Simulation summary

Within MACE-MPA-0 (machine-learned potential), CeFeCoP₂ [No. 119] (remark: doubtful: the cell and its end members may not have kept one structure) is found to have a mixing enthalpy with respect to I4/mmm CeFe₂P₂ and I4/mmm CeCo₂P₂ of 0.647 meV atom⁻¹.